{"compound": "Pt2YB2", "space_group": "C2/c", "method": "r²SCAN", "interband part of Im ε(ω) at a photon energy of 0.5 eV": 45, "interband part of Im ε(ω) at a photon energy of 0.75 eV": 33, "interband part of Im ε(ω) at a photon energy of 1 eV": 25, "interband part of Im ε(ω) at a photon energy of 1.25 eV": 27, "interband part of Im ε(ω) at a photon energy of 1.5 eV": 18, "interband part of Im ε(ω) at a photon energy of 2 eV": 15}
{"compound": "NiTa2Si2", "space_group": "C2/m", "method": "r²SCAN", "elastic modulus c46 [GPa]": 3.8}
{"compound": "YBaLiBr6", "space_group": "P-31c", "method": "HSE", "calculated band gap Eg [eV]": 5.60}
{"compound": "ordered Ga0.7Al0.3", "space_group": "P-1", "method": "r²SCAN", "n(Ga 4s) per atom summed over filled states": 1.2, "EF-referenced center of mass of the occupied Ga 4s partial DOS [eV]": -5.67, "n(Ga 4p) per atom summed over filled states": 1.9, "EF-referenced center of mass of the occupied Ga 4p partial DOS [eV]": -4.16, "n(Al 3p) per atom summed over filled states": 1.9, "EF-referenced center of mass of the occupied Al 3p partial DOS [eV]": -4.76}
{"compound": "CuSbBO5", "space_group": "C2/c", "method": "r²SCAN", "nearest-neighbour bond length d(B–O) [angstrom]": 1.44, "nearest-neighbour bond length d(Cu–O) [angstrom]": 1.90, "nearest-neighbour bond length d(Sb–O) [angstrom]": 1.94}
{"compound": "Sr2YTaO6 (strontium yttrium tantalate)", "space_group": "C2/m", "method": "r²SCAN", "principal component of the electric field gradient at the tantalum site [×10²¹ V/m²]": -3.69, "tantalum electric field gradient (EFG) asymmetry parameter": 0.66, "Ta quadrupolar coupling constant CQ (absolute value) [MHz]": 283, "Ta NQR frequency ν_NQR (highest line) [MHz]": 57.9}
{"compound": "Th2LiNa3S6", "space_group": "C2/m", "method": "r²SCAN", "electron effective mass along [101] [m0]": 0.80, "me* along b [m0]": 0.93, "electron effective mass along [10−1] [m0]": 1.4}
{"compound": "Rh4SiAs3", "space_group": "Pm", "method": "r²SCAN", "n(Rh 4d) per atom summed over filled states": 8.2, "EF-referenced center of mass of the occupied Rh 4d partial DOS [eV]": -3.36, "n(Si 3p) per atom summed over filled states": 2.6, "EF-referenced center of mass of the occupied Si 3p partial DOS [eV]": -4.35, "n(As 4s) per atom summed over filled states": 1.6, "EF-referenced center of mass of the occupied As 4s partial DOS [eV]": -12.27}
{"compound": "α-MoSi2", "space_group": "I4/mmm", "method": "r²SCAN with spin–orbit coupling", "remark": "The undoped crystal's own electrons and holes change the coefficient by 10 μV/K or more up to 10²¹ per cm³ at 300 K, up to 10²¹ at 600 K and up to 10²¹ at 900 K, and the second set's often at heavier doping and lower temperature too. Those values hang on the overlap, and on giving electrons and holes the same relaxation time. HSE06 gives these bands no gap", "intrinsic σ/τ at room temperature [×10¹⁸ per Ω m s]": 110, "intrinsic σ/τ at 600 K [×10¹⁸ per Ω m s]": 110, "intrinsic σ/τ at 900 K [×10¹⁸ per Ω m s]": 110}
{"compound": "C10H8As3O6Ta", "space_group": "C2", "method": "HSE06+D3", "calculated band gap Eg [eV]": 2.72}
{"compound": "Sn2La6CN", "space_group": "Fm-3m", "method": "r²SCAN", "CIELAB lightness": 72, "CIELAB a* (+ red, − green)": -2, "b*": -3, "C* value in CIELAB color space": 3}
{"compound": "Al2Rb3As3", "space_group": "P2_1/m", "method": "r²SCAN+rVV10", "distance to the convex hull [meV per atom]": 0.0, "E_coh per atom [eV atom⁻¹]": 3.11, "density ρ [g/cc]": 3.83}